orthorhombic GaAlCuTe$_4$ [P222]
functional: LDA
unit cell volume (7 atoms): 197.1 Å³

orthorhombic AgHf$_2$N [Cmcm]
functional: r2SCAN
cell volume (16 atoms): 250.4 Å³

trigonal Mn$_2$SrSb$_2$ [P$\bar{3}$m1]
functional: PBEsol
remark: not the ground state
volume of the conventional unit cell (5 atoms): 124.1 Å³

monoclinic Nb$_8$SnCo$_8$Sr$_{15}$O$_{48}$ [C2]
functional: r²SCAN+U
unit-cell volume: 1880 Å³
number of atoms in the cell: 160